Computed values

* orthorhombic VZrTi₂Si₄ (No. 47): r2SCAN conventional cell volume 119.3 Å³, number of atoms in the cell 8
* Mg2Y2ZnAu3 (I4mm): HSE12s unit cell volume 330.6 Å³, number of formula units Z 2
* NbIr3 (Pm-3m): r2SCAN unit cell volume 59.28 Å³, number of atoms in the cell 4
* Cs2SrNb2O7 (C2/m): r2SCAN unit-cell volume 390.7 Å³, number of atoms in the cell 24
* K2PbSnO3 (P21): r2SCAN volume of the conventional unit cell 308.7 Å³, number of formula units Z 2
* Sr4TeSI2 (P2/m): r2SCAN cell volume V 277.7 Å³, number of formula units Z 1
* orthorhombic calcium hafnate: r2SCAN cell volume V (20 atoms) 253.8 Å³
* tetragonal TiZrHf₆P₂ (No. 123): SevenNet-l3i5 (machine-learned potential) unit cell volume 224.5 Å³, number of formula units Z 1
* orthorhombic Hf₄ON (No. 65): r2SCAN volume of the unit cell 184.4 Å³, number of formula units Z 2, volume per atom 15.37 Å³
* YVSe4 (I41/a): PET-OMAD-S (machine-learned potential) unit cell volume 577.8 Å³, number of atoms in the cell 24
* monoclinic Hf₂Na₂O₅ (No. 12): MACE-MPA-0 (machine-learned potential) unit cell volume (Z = 2) 300.6 Å³
* rhombohedral thallous oxide (No. 166): r2SCAN volume of the conventional unit cell (hexagonal axes, 18 atoms) 428.4 Å³
* orthorhombic Ba₂Si₃Te₂O₁₂ (No. 43): r2SCAN conventional cell volume (152 atoms) 2248 Å³
* orthorhombic GaY₃C (No. 62): r2SCAN conventional cell volume (20 atoms) 454.2 Å³
* chalcopyrite CuInS2 (I-42d): MS2 unit-cell volume 339.8 Å³, number of atoms in the cell 16
* monoclinic vanadium dichloride (No. 12): PET-OMat-S+D3(BJ) (machine-learned potential) (remark: doubtful: it relaxed to a cell whose proportions differ from the given one's by over 8%) conventional cell volume 125.1 Å³, number of atoms in the cell 6, volume per atom 20.85 Å³
* monoclinic SnSi₃ (No. 11): PBE cell volume (16 atoms) 380.0 Å³, volume per atom 23.75 Å³
* tetragonal Ru₅WSc₄ (No. 123): SevenNet-l3i5 (machine-learned potential) cell volume 162.4 Å³, number of formula units Z 1, volume per atom 16.24 Å³
* trigonal AlGa₂InSb₄ (No. 156): PBEsol volume of the unit cell 241.6 Å³, number of formula units Z 1
* Ga2NAs (R3m): PBEsol volume of the unit cell (hexagonal axes) 204.3 Å³, number of formula units Z 3
* tetragonal AlBeCdCuTe₄ (No. 82): r2SCAN+rVV10 unit cell volume (Z = 2) 438.2 Å³
* NaTaO2 (P63/mmc): r2SCAN volume of the conventional unit cell 173.8 Å³, number of formula units Z 4
* cubic TlSr (No. 221): r2SCAN volume of the unit cell 67.18 Å³, number of atoms in the cell 2, volume per atom 33.59 Å³
* rhombohedral GaAsTe₂ (No. 166): r2SCAN unit cell volume (hexagonal axes) 312.7 Å³, number of atoms in the cell 12, volume per atom 26.06 Å³